Formula; Symmetry; System; Theory; Remark; Surface formation energy [J/m^2]; observed
B₆YZr₂; P6/mmm; (30-32)-oriented surface; r2SCAN; -; 2.77; -
C₄Hf₅O; C2/m; (31-2)-oriented surface; r2SCAN; -; 1.78; -
AlGa₂InO₆; C2/c; (001)-oriented surface, 5.2 Å film; r2SCAN; -; 1.26; -
InKO₂; P6₃/mmc; (11-20)-oriented surface, 5.0 Å film; r2SCAN+D4; -; 1.09; -
CuKSSe₂Ti; Cmcm; (130)-oriented surface; r2SCAN; -; 0.33; -
Fe₂Mn₆V₇; I4/mmm; (114)-oriented surface; r2SCAN; -; 2.49; -
Fe₂Mn₅Ni₃; P4/mmm; (110)-oriented surface, 6.0 Å film; r2SCAN; -; 2.15; -
AlFeNb₆; Pm-3; (111)-oriented surface; r2SCAN; -; 2.41; -
Al₃Zr₅; I4/mcm; (111)-oriented surface; r2SCAN; -; 1.82; -
CuNi₄; I4/m; (110)-oriented surface, 3.9 Å film; PBEsol; -; 2.85; -
Nb3Al2; P4/mbm; (310) surface; r2SCAN; -; 2.37; -
chromium mononitride (CrN); P-6m2; (11-22)-oriented surface; r2SCAN; -; 1.65; -
Sr(NO3)2; Pa-3; (110) surface; PBEsol; -; 0.24; -
delta-yttrium sesquisulfide; -; (10-3)-oriented surface; r2SCAN; -; 0.59; -
niobium metal (Nb); Pm-3n; (310)-oriented surface; r2SCAN; -; 2.23; Nb (Im-3m): mean surface energy = 2.1 J/m² (high temperature, near melting point)
Ba₄P₂S; I-42d; (100)-oriented surface; r2SCAN+rVV10; -; 0.67; -
Ga₁₆NiO₄₀Sn₆Ti; P1; (101)-oriented surface, no spin; r2SCAN; may be polar; 1.19; -
InSn₂V₉; Cmcm; (110)-oriented surface; PBEsol; -; 1.73; -
As₂SSe₆; C2/m; (001)-oriented surface; r2SCAN+D4; perhaps lowered by a distortion; 0.24; -
Ni3AgSn2Sb; Cm; (010) surface, 8.2 Å film; GAM; doubtful: it includes the strain energy of another functional's geometry; 0.74; -
Au₂BaGeSe₄; I222; (001)-oriented surface, terminated by AuSe₂ over BaGe; r2SCAN+rVV10; -; 0.42; -
ThCr2Si2-type Co₂LaSi₂; I4/mmm; (001)-oriented surface, terminated by half a layer of La over Si; r2SCAN; -; 1.53; -
As₂Be₂Ca; P-3m1; (0001)-oriented surface, terminated by Be over As; r2SCAN; -; 0.56; -
Ag₄Ga₂Mg₅; Pbam; (401)-oriented surface; r2SCAN; -; 0.79; -
F₇ScSr₂; P2₁/c; (10-2)-oriented surface; r2SCAN; -; 0.59; -
GeSi₂Ti₃Zr₃; P-62m; (10-10)-oriented surface, 6.1 Å film; PET-OMAD-S (machine-learned potential); -; 2.24; -
Ba4SbTe2Br; I4/mmm; (100) surface, 6.9 Å film; LDA; doubtful: it includes the strain energy of another functional's geometry; 0.34; -
Au₂Ga₂Sr; P4/nmm; (112)-oriented surface, terminated by AuGa over Sr₂Au₂Ga₂; r2SCAN; -; 0.77; -
Bi2S6O21; P-1; (100) surface, ending in 2 O (out of SO2) over O (out of SO), O, S (out of SO), S (out of SO2) and 2 O; r2SCAN; -; 0.25; -
Ag2CdGeTe4; I-4; (101) surface; r2SCAN+rVV10; -; 0.38; -
Mg₆S₅Se; C2/m; (010)-oriented surface, 11.1 Å film; WC; doubtful: it includes the strain energy of another functional's geometry; 1.04; -
anatase titania; I4₁/amd; (100)-oriented surface, terminated by TiO₂ over TiO₂; r2SCAN; -; 0.83; TiO2 (anatase, I41/amd): mean surface energy = 0.74 J/m² (anhydrous surface)